First-principles data

Crystal; Symmetry; Method; Unscreened Drude ħω_p [eV]; Minimum Drude plasma frequency over polarization directions [eV]; ħω of the lowest plasmon [eV]; Localised surface plasmon Q factor (−ε1/ε2) for 633 nm light; Absorptance averaged over the solar spectrum in the opaque limit [%]; Visible light transmittance of a 10 nm film [%]
orthorhombic CaPt2In5; Immm; r2SCAN; 4.83; 4.57; 12.35; 0.43; 36; 21